When TiO2 (phase not stated) is measured, the refractive index is 2.71 (polymorph). When TiO2 (rutile, P42/mnm) is measured, the electronic permittivity is 7 (single crystal, direction not clearly stated). According to r2SCAN meta-GGA, titanium dioxide (TiO₂) (space group Pmmn, No. 59) has a lowest q = 0 optical phonon frequency ν_opt (minus sign if imaginary) of 97.32 cm^-1, an ε∞ (isotropic average) of 5.256 and a directionally averaged long-wavelength refractive index of 2.292.